DFT results

TiTcSn4 (I4/mcm) by DFT-r2SCAN => energy of formation -0.18 eV per atom